VNi$_{2}$Pt$_{5}$ intermetallic (space group Pbam) by r2SCAN meta-GGA → Ni quadrupolar coupling magnitude 9.33 MHz, highest Ni NQR frequency 4.69 MHz